Calculated properties

hafnium silicate (HfSiO4) in No. 65
functional: DFT (PBEsol)
conventional cell volume: 121.2 Å³
number of atoms in the cell: 12

BaLaN in P4/nmm
functional: SG4
conventional cell volume: 181.9 Å³
number of atoms in the cell: 6

SnGe3Si12 in Cm
functional: DFT (PBEsol)
unit cell volume (32 atoms): 680.6 Å³

potassium lanthanum fluoride (KLaF4) in No. 123
functional: AM05
volume of the conventional unit cell (Z = 1): 103.2 Å³

Ca2ScAgTe4 in No. 10
functional: TPSS
unit-cell volume: 236.0 Å³
number of formula units Z: 1

TlIn3Cu2Cl4Br4 in Amm2
functional: PET-OMAD-S (machine-learned potential)
cell volume: 703.1 Å³
number of atoms in the cell: 28
volume per atom: 25.11 Å³

elpasolite Rb2NaNiF6
functional: SevenNet-l3i5 (machine-learned potential)
unit cell volume (40 atoms): 621.5 Å³

rhombohedral ZnIn2S4 in R3m
functional: DFT-LDA
unit cell volume (hexagonal axes, Z = 3): 463.5 Å³

Na2Li3(N3)5 in C2/m
functional: r2SCAN meta-GGA
conventional cell volume: 476.8 Å³
number of atoms in the cell: 40
volume per atom: 11.92 Å³

α-scandium
functional: AM05
unit-cell volume: 47.68 Å³
number of atoms in the cell: 2

AgCu4NiSn2 in No. 25
functional: MACE-MPA-0 (machine-learned potential)
unit cell volume: 119.9 Å³
number of atoms in the cell: 8

BiAuF6 in No. 225
functional: MACE-MPA-0 (machine-learned potential)
unit cell volume (Z = 4): 679.2 Å³

AgCuAl2Se4 in I-42m
functional: DFT (PBEsol)
unit-cell volume (Z = 2): 362.5 Å³

Be5Zr in No. 191
functional: SevenNet-l3i5 (machine-learned potential)
volume of the conventional unit cell: 62.55 Å³
number of formula units Z: 1
volume per atom: 10.43 Å³

Ba3Sr3Sn2Te8 in No. 6
functional: HSE06 hybrid DFT
cell volume V: 628.6 Å³
number of formula units Z: 1
volume per atom: 39.29 Å³

Mg2CdZnSe4 in No. 115
functional: PET-OMat-S+D3(BJ) (machine-learned potential)
cell volume: 205.7 Å³
number of formula units Z: 1